DFT results

compound & space group & system & functional & result & measured \\
\hline
Ba2LiNaH6 & P4/mmm & - & r²SCAN & ρ_calc 3.68 g/cm³; energy above the convex hull of competing phases 19 meV atom⁻¹; E_coh per atom 2.62 eV per atom & - \\
OsThCrO6 & P312 & - & r2SCAN+U & calculated minimum direct band gap 1.64 eV & - \\
SbC2H2I3 & R-3m & - & r2SCAN+D4 & formation energy from the elements 0.21 eV per atom & - \\
8H-SiC & P63mc & +1.5% uniaxial strain along [11-20] & GFN1-xTB (tight binding) & calculated smallest valence-to-conduction band gap at the same k-point 2.826 eV & unstrained SiC (3C, F-43m): smallest direct gap = 6.0 eV (298 K) \\